{"compound": "NiV2O5", "space_group": "Cmcm", "system": "double counting: fixed, bands: r2scan, kelvin: 600, wavelength: 633", "method": "r²SCAN+DMFT at 600 K with no U on the anions and a fixed double counting, paramagnetic, at long wavelengths", "long-wavelength refractive index from DMFT": 3.00}